First-principles data

| Formula | Symmetry | Method | Result |
|---|---|---|---|
| AlBN2 | Cm, No. 8 | GGA-PBEsol | volume of the conventional unit cell 191.4 Å³; number of formula units Z 6 |
| AlRh2 | I4/mmm, No. 139 | AM05 | volume of the conventional unit cell 80.43 Å³; number of atoms in the cell 6 |
| K2InBiI5Br | P1, No. 1 | HSE | volume of the conventional unit cell 467.7 Å³; number of formula units Z 1 |
| ordered SnSe1.25S0.75 | P1, No. 1 | GGA-PBEsol | volume of the conventional unit cell 352.6 Å³; number of atoms in the cell 12 |
| InGaAlAs3 | Pmm2, No. 25 | PET-OMat-S (machine-learned potential) | volume of the conventional unit cell 306.3 Å³; number of atoms in the cell 12 |
| PdCu4 | C2/m, No. 12 | MEAM (force field) | volume of the conventional unit cell 119.5 Å³; number of formula units Z 2 |
| Cu5NiSc6O13 | P-6m2 | r²SCAN+U | volume of the conventional unit cell 310.2 Å³; number of formula units Z 1 |
| iron orthotantalate (FeTaO4) | F222, No. 22 | HSE | volume of the conventional unit cell (Z = 4) 295.6 Å³ |
| HfZrCoP | P21/m | MACE-MPA-0 (machine-learned potential) | volume of the conventional unit cell (Z = 2) 130.4 Å³ |
| Hf2SnS2Se4 | Cm | PBE+D3(BJ) | volume of the conventional unit cell (Z = 2) 433.8 Å³; volume per atom 24.10 Å³ |
| Zr2WSi2 | P4/mbm, No. 127 | r²SCAN | volume of the conventional unit cell 170.3 Å³; number of atoms in the cell 10 |
| silver aluminium oxide (AgAlO2) | I-42d, No. 122 | MACE-MPA-0 (machine-learned potential) | volume of the conventional unit cell 211.1 Å³; number of formula units Z 4; volume per atom 13.19 Å³ |
| β-lithium metagallate | - | r²SCAN | volume of the conventional unit cell 171.5 Å³; number of formula units Z 4 |
| TaMo3N2 | C2/m, No. 12 | GGA-PBE | volume of the conventional unit cell (Z = 4) 299.1 Å³ |
| FeCo8Ni | P3m1 | PET-OMat-S (machine-learned potential) | volume of the conventional unit cell (10 atoms) 107.9 Å³ |
| Zr2Rh3Pt3 | Pmmm | r²SCAN | volume of the conventional unit cell 125.2 Å³; number of formula units Z 1; volume per atom 15.65 Å³ |